Computed values

BiInS3 [Pnma], S on In's site by r²SCAN+rVV10 with HSE06 band edges -> number of unpaired electrons (q = +1) 0.00, number of unpaired electrons (q = 0) 1, number of unpaired electrons (q = -1) 0.00
monoclinic CoAsTe [P2₁/c, monoclinic] by r²SCAN+rVV10 -> elastic shear modulus 86 GPa, Young modulus 207 GPa
alpha-V₂O₅, +3% strain applied along the [010] axis by MACE-MPA-0 (machine-learned potential) (remark: doubtful: it relaxed to a cell whose proportions differ from the given one's by over 8%) -> energy difference ΔE with respect to the unstrained lattice 3.637 meV atom⁻¹, longitudinal stress in uniaxial tension (+) or compression (−) 2.747 GPa
monoclinic CaY₂RhO₆ (calcium yttrium rhodium oxide) [P2₁/c, monoclinic] by r2SCAN meta-GGA -> elastic modulus c44 67.8 GPa, elastic modulus c55 40.8 GPa, elastic modulus c66 82.8 GPa, elastic modulus c15 -6.6 GPa, elastic modulus c25 -23.8 GPa
tetragonal Ga₂AsP (001) [zincblende (100)]/cubic ZnSe (100) junction, coincidence cell 2 by r²SCAN+rVV10 -> shortest interatomic distance across the interface 2.32 Å
tetragonal Ni-Zn compound Ni₅Zn₄ [I4/mmm, tetragonal] by r2SCAN meta-GGA -> average Bader charge of Ni -0.17 e, average Bader charge of Zn 0.21 e
tetragonal Ti-Rh-Au compound TiRhAu₂ [P4/nmm, tetragonal] by r2SCAN meta-GGA -> 3d-projected electron count per Ti site in the occupied bands 2.8, occupied Ti 3d band centre relative to EF -2.36 eV, 4d-projected electron count per Rh site in the occupied bands 8.3, occupied Rh 4d band centre relative to EF -2.79 eV, 5d-projected electron count per Au site in the occupied bands 9.6, occupied Au 5d band centre relative to EF -4.93 eV
rhombohedral FrSmO₂ (francium samarium oxide) [R3̄m, rhombohedral] by HSE06 hybrid DFT (remark: 4f levels left out) -> calculated smallest direct band-gap energy Eg,dir 3.87 eV, calculated electronic band gap Eg with SOC included 3.67 eV, calculated minimum direct band gap with spin-orbit coupling 3.78 eV
tetragonal MgCdSe₂ (magnesium cadmium selenide) [I4̄2d, tetragonal] by r²SCANh -> calculated minimum direct band gap 2.671 eV
Pbam Y4C5(110) on I-42m Cu2HgSiTe4(110) by r²SCAN+rVV10 with HSE06 band edges (remark: this method failed a lab check: a barrier's change between two metals on one substrate) -> n-SBH 0.0825 eV, p-SBH 0.611 eV
tetragonal Zr-Ni-Sn compound ZrNi₆Sn [P4/mmm, tetragonal] by r2SCAN meta-GGA -> ρ × λ (worst axis) 31.8 ×10⁻¹⁶ Ω m²
monoclinic Li₅Co₃O₈ (lithium cobalt oxide) [C2/m, monoclinic] by HSE06 hybrid DFT -> calculated smallest direct band-gap energy Eg,dir 2.30 eV